Calculated properties

| formula | symmetry | functional | unit-cell volume (36 atoms) [Å³] |
|---|---|---|---|
| AlZr2Se6 | C2/m, No. 12 | r2SCAN+rVV10 | 935.6 |